DFT results

According to r2SCAN, Y4Pd3Ga16 (P4/mmm) has a conventional cell volume (23 atoms) of 419.1 Å³.